First-principles data

| Compound | Space group | Functional | Remark | Alloy formation enthalpy from the Pm parent compounds Pb₃ZrTi₂O₉ and Pb₃ZrSn₂O₉ [meV per atom] |
|---|---|---|---|---|
| Pb₃ZrTiSnO₉ | Pm, monoclinic | HSE | doubtful: it includes the strain energy of another functional's geometry | 1.091 |